Calculations on Ir1 Pt3 (No. 129) with PET-OMat-S (machine-learned potential) yield a unit cell volume of 122.7 Å³ and a number of atoms in the cell of 8.

With PET-OMAD-S (machine-learned potential), we obtain for Sc3Pd2Sn4 (P-6) a unit cell volume of 185.4 Å³ and a number of atoms in the cell of 9.

Calculations on Ga1 Sn3 Y4 (No. 25) with r²SCAN yield a unit cell volume of 213.3 Å³ and a number of atoms in the cell of 8.

Calculations on Rh2 Zn5 (No. 166) with r²SCAN yield a unit cell volume (hexagonal axes) of 287.5 Å³ and a number of formula units Z of 3.

With MACE-MPA-0 (machine-learned potential), we obtain for Cu1 Hf1 Zn4 (No. 191) a unit cell volume of 91.15 Å³ and a number of formula units Z of 1.

With SevenNet-l3i5 (machine-learned potential), we obtain for carborundum (No. 25) a unit cell volume (8 atoms) of 88.45 Å³.

With LDA, we obtain for Al1 Fe3 Mg2 (No. 166) a unit cell volume (hexagonal axes, Z = 3) of 239.3 Å³.

Calculations on Br2 F4 Pb3 (No. 164) with HSE yield a unit cell volume (Z = 1) of 218.9 Å³.

Calculations on Nb1 S2 Se2 W1 (No. 156) with GFN1-xTB (tight binding) yield a unit cell volume of 104.0 Å³ and a number of atoms in the cell of 6.

Calculations on IrAsTe (P213) with GGA-PBEsol yield a unit cell volume of 234.3 Å³ and a number of formula units Z of 4.

Calculations on As4 I1 O6 Tl1 (No. 191) with r2SCAN+rVV10 yield a unit cell volume (Z = 1) of 221.2 Å³ and a volume per atom of 18.43 Å³.

Calculations on Li1 Mg2 Pt1 (No. 225) with GGA-PBE yield a unit cell volume (16 atoms) of 265.1 Å³.

Calculations on Hg6 S5 Se1 (No. 157) with GGA-PBEsol yield a unit cell volume of 314.1 Å³ and a number of formula units Z of 1.

With MACE-MPA-0 (machine-learned potential), we obtain for Bi2 Ge1 N1 (No. 194) a unit cell volume (Z = 2) of 176.6 Å³.

Calculations on In6As3Sb2P (P31m) with r2SCAN+D3(BJ) yield a unit cell volume of 355.8 Å³ and a number of atoms in the cell of 12.

Calculations on Ca2HfZrO6 (R3) with r²SCAN yield a unit cell volume (hexagonal axes) of 393.3 Å³, a number of formula units Z of 3 and a volume per atom of 13.11 Å³.